First-principles data

compound	symmetry	case	theory	result
C$_{16}$H$_{17}$BrN$_2$O$_4$	P$\bar{1}$	-	r²SCAN+rVV10	per-atom electron population of the occupied C(2p) states 2.7; normalized first moment of the occupied C 2p projected density of states about the VBM -5.74 eV; per-atom electron population of the occupied H(1s) states 0.7; normalized first moment of the occupied H 1s projected density of states about the VBM -5.88 eV; per-atom electron population of the occupied O(2p) states 4.3; normalized first moment of the occupied O 2p projected density of states about the VBM -5.00 eV
SrMoO$_4$	P2$_1$/c	interstitial hydrogen (H$_\text{i}$), in the growth environment that most promotes this defect	r²SCAN with HSE06 band edges	formation energy E$_f$ of the defect with charge +1 for a Fermi level at the top of the valence band -2.51 eV; formation energy E$_f$ of the defect with charge 0 for a Fermi level at the top of the valence band 1.79 eV; formation energy E$_f$ of the defect with charge -1 for a Fermi level at the top of the valence band 6.37 eV